First-principles data

1. Y3Ru4Ge13 (space group Pm-3n), (210) surface, ending in Ge (out of 3 Ge) over Ge: r²SCAN vacuum work function 4.31 eV
2. CsGeP (space group P63mc): r2SCAN+rVV10 d_NN(Ge–P) 2.47 Å, d_NN(Cs–P) 3.45 Å